Simulation summary

Within a thermal average over PBEsol's bands (fitted to HSE06's, with spin-orbit coupling), Ag2HgSiSeS3 in Cm is found to have a m*_cond (electrons, HSE06 bands) of 0.204 m_0. molybdenite (molybdenum disulfide) in P63/mmc (carriers: electrons) was studied in a thermal average over PBEsol's bands (fitted to HSE06's, with spin-orbit coupling), where its m*_cond (electrons, HSE06 bands) equals 0.638 m_0.